Simulation summary

Q: What does r²SCAN give for Mg3Pt4Ga (P4/mmm)?
A: The volume of the unit cell is 122.5 Å³ and the number of formula units Z is 1.

Task: estimate the MS-B86bl result for TiMoSi2 (C2/m).
Answer: volume of the unit cell 115.5 Å³, number of formula units Z 2 and volume per atom 14.44 Å³

Q: What does r²SCAN+rVV10 give for gallium antimonide-I?
A: The volume of the unit cell is 227.8 Å³ and the number of atoms in the cell is 8.

Task: estimate the r²SCAN result for Mg2SbAs3 (Cmc2_1).
Answer: volume of the unit cell 662.0 Å³ and number of formula units Z 4

Task: estimate the r²SCAN+D4 result for Sm-type lithium.
Answer: volume of the unit cell (hexagonal axes, 9 atoms) 188.0 Å³ and volume per atom 20.89 Å³

Task: estimate the rigid-ion Morse (force field) result for Ba3Ti2SnO9 (Cmm2) (remark: doubtful).
Answer: volume of the unit cell 396.6 Å³, number of formula units Z 2 and volume per atom 13.22 Å³

Task: estimate the HSE06 result for BaSr2TiSn2O9 (P3m1).
Answer: volume of the unit cell 195.7 Å³ and number of atoms in the cell 15

Q: What does vdW-DF2 give for InB2N3 (P6_3/m) (remark: doubtful: it relaxed to a cell whose proportions differ from the given one's by over 8%)?
A: The volume of the unit cell (12 atoms) is 148.8 Å³.

Task: estimate the PBEsol result for Hg3Zn2SeTe4 (Cm).
Answer: volume of the unit cell (20 atoms) 630.6 Å³

Task: estimate the vdW-DF2 result for Sc3Hf2ZrRu6 (Immm).
Answer: volume of the unit cell (Z = 2) 428.6 Å³

Q: What does PBEsol give for BaHfSe3 (Amm2)?
A: The volume of the unit cell is 276.0 Å³, the number of formula units Z is 2 and the volume per atom is 27.60 Å³.

Q: What does r²SCAN give for Cs5SiBiAs2 (Pnma)?
A: The volume of the unit cell is 1576 Å³ and the number of atoms in the cell is 36.

Q: What does HSEsol give for NbMo6 (Fmmm)?
A: The volume of the unit cell (28 atoms) is 431.8 Å³.

Q: What does AM05 give for nickel monophosphide (NiP) (Cmcm)?
A: The volume of the unit cell (Z = 4) is 93.76 Å³.

Task: estimate the r²SCAN+rVV10 result for K2AgAs (Cmcm).
Answer: volume of the unit cell (16 atoms) 463.4 Å³

Q: What does Stillinger-Weber (force field) give for Cd2HgS2Se (Imm2)?
A: The volume of the unit cell is 310.4 Å³ and the number of atoms in the cell is 12.

Task: estimate the r²SCAN result for Rh2FeSi (I4/mmm).
Answer: volume of the unit cell 103.3 Å³ and number of formula units Z 2

Q: What does PET-OMat-S (machine-learned potential) give for zinc pyrophosphate (Zn2P2O7) (P2_1/c)?
A: The volume of the unit cell (22 atoms) is 256.9 Å³.

Q: What does PBE+D3(BJ) give for Sb6S2Se3Te4 (Cm)?
A: The volume of the unit cell (30 atoms) is 833.6 Å³.

Task: estimate the HSE03 result for Fe2CoB2 (P2/m) (remark: doubtful: the cell isn't fully relaxed).
Answer: volume of the unit cell (Z = 1) 45.72 Å³ and volume per atom 9.143 Å³

Task: estimate the HSE06 result for Lu2GeTe (I-42d).
Answer: volume of the unit cell (Z = 4) 578.5 Å³ and volume per atom 36.16 Å³

Task: estimate the PBEsol result for Tl4Ag2Hg5Te8 (P-1).
Answer: volume of the unit cell 570.0 Å³, number of formula units Z 1 and volume per atom 30.00 Å³

Q: What does r²SCAN give for BABF (BaAl(BO3)F2) (P-62c)?
A: The volume of the unit cell (Z = 2) is 193.8 Å³.

Q: What does r²SCAN give for neptunium monocarbide (NpC) (R-3m)?
A: The volume of the unit cell (hexagonal axes) is 96.06 Å³ and the number of formula units Z is 3.

Q: What does MACE-MPA-0 (machine-learned potential) give for YTi2Rh3 (P4/mmm)?
A: The volume of the unit cell (6 atoms) is 101.0 Å³ and the volume per atom is 16.84 Å³.

Task: estimate the r²SCAN result for Sn2HfZrO6 (P4/mmm).
Answer: volume of the unit cell 141.3 Å³ and number of formula units Z 1

Task: estimate the PBEsol result for Sr4Sb2O (I4mm).
Answer: volume of the unit cell 416.1 Å³ and number of atoms in the cell 14

Q: What does optB88-vdW give for YPt3P (I4mm)?
A: The volume of the unit cell (Z = 2) is 177.9 Å³ and the volume per atom is 17.79 Å³.

Task: estimate the r²SCAN result for Ti4GaGe7 (I-4m2).
Answer: volume of the unit cell 382.6 Å³ and number of formula units Z 2

Task: estimate the r²SCAN+rVV10 result for CuInSe2 (P3m1).
Answer: volume of the unit cell (4 atoms) 96.88 Å³

Task: estimate the PBE result for wurtzite magnesium telluride (P6_3mc).
Answer: volume of the unit cell 138.0 Å³ and number of formula units Z 2

Task: estimate the PBEsol result for VWCN (R-3m).
Answer: volume of the unit cell (hexagonal axes) 228.2 Å³ and number of atoms in the cell 24